Calculated properties

[r2SCAN+rVV10] C2H6ONCl (space group P2_1/m, monoclinic): K0 = 18 GPa